Simulation summary

When a tin-on-gallium substitution (SnGa) in Ga<sub>2</sub>SiSe (I-42d) is calculated with r2SCAN with HSE06 band edges, the E<sub>ZPL</sub> (hole capture, initial charge 0) is 1.40 eV, the Franck–Condon relaxation energy on hole trapping by the 0 charge state is 0.36 eV, the avg. phonon energy (h⁺ capture at q = 0) is 18 meV, the Huang–Rhys factor S (lower bound, hole capture, q = 0) is 19.8, the crossing-point barrier for nonradiative multiphonon hole capture by the center in charge state 0 is 0.75 eV and the PL band maximum ħω_max for radiative capture of a VBM hole in charge state 0 is 1.04 eV.

We ran r2SCAN with HSE06 band edges on a nitrogen-on-sulfur substitution (NS) in La<sub>3</sub>CuGeS<sub>7</sub> (P6<sub>3</sub>) (site 6c at 0.11 0.59 0.73) (remark: further charges may be stable) and found that its E<sub>ZPL</sub> (electron capture, initial charge 0) is 2.09 eV, its Franck-Condon shift d<sub>FC</sub> for capture of an electron by a center of charge 0 is 0.36 eV, its mean phonon energy of the q → q − 1 electron-capture transition with q = 0 is 23 meV, its lower-bound estimate of the Huang–Rhys parameter S for electron trapping in charge state 0 is 15.6, its configuration-coordinate crossing-point barrier for electron capture by the 0 charge state is 2.06 eV and its peak emission energy E<sub>em</sub> for electron capture at charge 0 (if radiative) is 1.73 eV.

We ran r2SCAN+rVV10 with HSE06 band edges on an antimony-on-indium antisite (SbIn) in InGa<sub>2</sub>Sb<sub>3</sub> (Cc) (remark: further charges may be stable) and found that its E<sub>ZPL</sub> (electron capture, initial charge +2) is 0.41 eV, its Franck-Condon shift d<sub>FC</sub> for capture of an electron by a center of charge +2 is 0.13 eV, its mean phonon energy of the q → q − 1 electron-capture transition with q = +2 is 17 meV, its lower-bound estimate of the Huang–Rhys parameter S for electron trapping in charge state +2 is 8.0, its configuration-coordinate crossing-point barrier for electron capture by the +2 charge state is 0.14 eV and its peak emission energy E<sub>em</sub> for electron capture at charge +2 (if radiative) is 0.28 eV.

When an iron-on-calcium substitution (FeCa) in Ca<sub>5</sub>Si<sub>2</sub>N<sub>6</sub> (C2/m) (site 4i at 0.09 0 0.71) is calculated with r2SCAN with HSE06 band edges, the E<sub>ZPL</sub> (electron capture, initial charge +1) is 1.94 eV, the Franck-Condon shift d<sub>FC</sub> for capture of an electron by a center of charge +1 is 0.94 eV, the mean phonon energy of the q → q − 1 electron-capture transition with q = +1 is 66 meV, the lower-bound estimate of the Huang–Rhys parameter S for electron trapping in charge state +1 is 14.3 and the peak emission energy E<sub>em</sub> for electron capture at charge +1 (if radiative) is 0.99 eV.

When C vacancy in Y4C7 (P21/c) (site 4e at 0.21 0.12 0.95) is calculated with r2SCAN with HSE06 band edges (remark: further charges may be stable), the E<sub>ZPL</sub> (electron capture, initial charge +3) is 0.87 eV, the Franck-Condon shift d<sub>FC</sub> for capture of an electron by a center of charge +3 is 0.29 eV, the mean phonon energy of the q → q − 1 electron-capture transition with q = +3 is 44 meV, the lower-bound estimate of the Huang–Rhys parameter S for electron trapping in charge state +3 is 6.6, the configuration-coordinate crossing-point barrier for electron capture by the +3 charge state is 0.30 eV and the peak emission energy E<sub>em</sub> for electron capture at charge +3 (if radiative) is 0.59 eV.

When a gallium-on-tin substitution (GaSn) in 4H-SnS<sub>2</sub> is calculated with r2SCAN+rVV10 with HSE06 band edges, the E<sub>ZPL</sub> (electron capture, initial charge 0) is 1.40 eV, the Franck-Condon shift d<sub>FC</sub> for capture of an electron by a center of charge 0 is 0.56 eV, the mean phonon energy of the q → q − 1 electron-capture transition with q = 0 is 25 meV, the lower-bound estimate of the Huang–Rhys parameter S for electron trapping in charge state 0 is 22.2, the configuration-coordinate crossing-point barrier for electron capture by the 0 charge state is 0.31 eV and the peak emission energy E<sub>em</sub> for electron capture at charge 0 (if radiative) is 0.84 eV.

When an oxygen vacancy (VO) in YAlO<sub>3</sub> (Pnma) (site 4c at 0.48 0.25 0.58) is calculated with DD-RSH-CAM (remark: further charges may be stable), the E<sub>ZPL</sub> (electron capture, initial charge +2) is 4.50 eV, the Franck-Condon shift d<sub>FC</sub> for capture of an electron by a center of charge +2 is 1.30 eV, the mean phonon energy of the q → q − 1 electron-capture transition with q = +2 is 66 meV, the lower-bound estimate of the Huang–Rhys parameter S for electron trapping in charge state +2 is 19.8, the configuration-coordinate crossing-point barrier for electron capture by the +2 charge state is 1.97 eV and the peak emission energy E<sub>em</sub> for electron capture at charge +2 (if radiative) is 3.20 eV.

When a nitrogen-on-oxygen substitution (NO) in KNaLaNbO<sub>5</sub> (P4/nmm) (site 2c at 0.25 0.25 0.97) is calculated with r2SCAN with HSE06 band edges, the E<sub>ZPL</sub> (electron capture, initial charge 0) is 3.24 eV, the Franck-Condon shift d<sub>FC</sub> for capture of an electron by a center of charge 0 is 1.11 eV, the mean phonon energy of the q → q − 1 electron-capture transition with q = 0 is 68 meV, the lower-bound estimate of the Huang–Rhys parameter S for electron trapping in charge state 0 is 16.4, the configuration-coordinate crossing-point barrier for electron capture by the 0 charge state is 1.02 eV and the peak emission energy E<sub>em</sub> for electron capture at charge 0 (if radiative) is 2.13 eV.

We ran r2SCAN with HSE06 band edges on a chromium-on-bismuth substitution (CrBi) in BaBiBS<sub>4</sub> (C2/m) and found that its E<sub>ZPL</sub> (electron capture, initial charge +2) is 1.41 eV and its configuration-coordinate crossing-point barrier for electron capture by the +2 charge state is 0.00 eV.

When a molybdenum-on-calcium antisite (MoCa) in scheelite-type CaMoO<sub>4</sub> (I4<sub>1</sub>/a) is calculated with r2SCAN with HSE06 band edges (remark: further charges may be stable), the E<sub>ZPL</sub> (hole capture, initial charge +1) is 2.79 eV, the Franck–Condon relaxation energy on hole trapping by the +1 charge state is 0.99 eV, the avg. phonon energy (h⁺ capture at q = +1) is 60 meV, the crossing-point barrier for nonradiative multiphonon hole capture by the center in charge state +1 is 0.82 eV, the PL band maximum ħω_max for radiative capture of a VBM hole in charge state +1 is 1.80 eV and the spectral width of the emission at T = 300 K (h⁺ capture, initial q = +1) is 0.63 eV.

We ran r2SCAN+rVV10 with HSE06 band edges on an arsenic-on-chlorine antisite (AsCl) in Ca<sub>3</sub>AsCl<sub>3</sub> (Pm-3m) and found that its E<sub>ZPL</sub> (electron capture, initial charge 0) is 1.91 eV, its Franck-Condon shift d<sub>FC</sub> for capture of an electron by a center of charge 0 is 0.47 eV, its mean phonon energy of the q → q − 1 electron-capture transition with q = 0 is 26 meV, its lower-bound estimate of the Huang–Rhys parameter S for electron trapping in charge state 0 is 17.9, its configuration-coordinate crossing-point barrier for electron capture by the 0 charge state is 1.11 eV and its peak emission energy E<sub>em</sub> for electron capture at charge 0 (if radiative) is 1.44 eV.

When Fe on Al's site in CdAlAsSe (R3m) is calculated with r2SCAN+rVV10 with HSE06 band edges, the E<sub>ZPL</sub> (hole capture, initial charge -1) is 1.30 eV, the Franck–Condon relaxation energy on hole trapping by the -1 charge state is 0.12 eV, the PL band maximum ħω_max for radiative capture of a VBM hole in charge state -1 is 1.17 eV and the spectral width of the emission at T = 300 K (h⁺ capture, initial q = -1) is 0.19 eV.